1. Al2MgTe4 (space group I4/m), temperature: 300: Boltzmann equation in r2SCAN+rVV10 (remark: relaxed again to a volume 9% larger than its try's) mean phonon thermal conductivity κph at 300 K calculated using r2SCAN with van der Waals corrections 3.6 W/m-K, minimum over directions of the lattice thermal conductivity κl at 300 K from r2SCAN Boltzmann transport 2.80 W/m-K, ratio of largest to smallest principal lattice thermal conductivity at 300 K from the phonon Boltzmann equation at the r²SCAN level 1.90, mean fractional phonon linewidth at T = 300 K from r²SCAN Boltzmann transport calculations 1.16 %, r2SCAN BTE coherent share of κ_lat at 300 K 1.44 %